formula, symmetry, method, remark, magnetic moment per formula unit [μB]
intermetallic Cr₃Al₂Ga₂, Cmmm, MVS, another spin order may be lower, 9.19